With hybrid DFT (HSE06), we obtain for the (Sb_Ge + P_Ge) complex in Ge a (0/2+) level relative to the valence band maximum of 0.41 eV and a (0/2+) level's depth below the conduction band minimum of 0.34 eV.